Simulation summary

Tl3PaS4 in Cmmm by hybrid DFT (HSE06) => calculated band gap Eg 1.08 eV